First-principles data

CdZn3S3Se in Pmm2 was studied in WC, where its volume of the unit cell equals 169.6 Å³ and its number of formula units Z equals 1.

CaTi2O5 in Pnma was studied in r2SCAN, where its unit cell volume equals 440.3 Å³, its number of formula units Z equals 4 and its volume per atom equals 13.76 Å³.

Within r2SCAN, Ta2NbSb in Ama2 is found to have a unit cell volume of 293.3 Å³ and a number of atoms in the cell of 16.

TiAuGa2 in P4/mmm was studied in PBEsol, where its volume of the unit cell equals 62.49 Å³, its number of atoms in the cell equals 4 and its volume per atom equals 15.62 Å³.

Within PET-OMat-S+D3(BJ) (machine-learned potential), LiVPtCd in F-43m is found to have a cell volume V of 232.5 Å³, a number of formula units Z of 4 and a volume per atom of 14.53 Å³.

CoCd2 in Fddd was studied in r2SCAN, where its cell volume V (Z = 16) equals 858.7 Å³.

Co2Zn2Ge in P-3m1 was studied in r2SCAN, where its volume of the unit cell equals 66.33 Å³ and its number of atoms in the cell equals 5.

Sr2TiSnO6 in P4/mmm was studied in PBEsol, where its unit cell volume (10 atoms) equals 126.2 Å³.

Sc2C in R-3m was studied in r2SCAN, where its unit cell volume (hexagonal axes) equals 159.7 Å³ and its number of atoms in the cell equals 9.

TiCo2Ge in Fm-3m was studied in LDA, where its unit cell volume equals 186.3 Å³, its number of atoms in the cell equals 16 and its volume per atom equals 11.65 Å³.

Mg3ZnF8 in Pmmm was studied in LDA, where its unit cell volume equals 130.2 Å³ and its number of atoms in the cell equals 12.

LaFe2Si2 in I4/mmm was studied in PBE, where its unit cell volume equals 163.0 Å³ and its number of atoms in the cell equals 10.

Within HSEsol, Hf4InSnN2 in P-6m2 is found to have a cell volume V (8 atoms) of 130.3 Å³ and a volume per atom of 16.28 Å³.

Within PBEsol, Li2TaNbO6 in R3 is found to have a cell volume (hexagonal axes) of 333.0 Å³, a number of formula units Z of 3 and a volume per atom of 11.10 Å³.

ScCu2InO4 in P-3m1 was studied in PBE, where its unit cell volume (Z = 1) equals 110.2 Å³.

Within r2SCAN, NiPdAuZn3 in I4/mmm is found to have a volume of the unit cell of 328.8 Å³, a number of formula units Z of 4 and a volume per atom of 13.70 Å³.